First-principles data

formula & symmetry & functional & result \\
\hline
MgCdAlGa3S8 & R3m & MACE-MPA-0 (machine-learned potential) & volume of the unit cell (hexagonal axes) 839.8 Å³; number of formula units Z 3 \\
BaP$_2$V$_2$ & I4/mmm, #139 & AM05 & volume of the unit cell 191.3 Å³; number of formula units Z 2 \\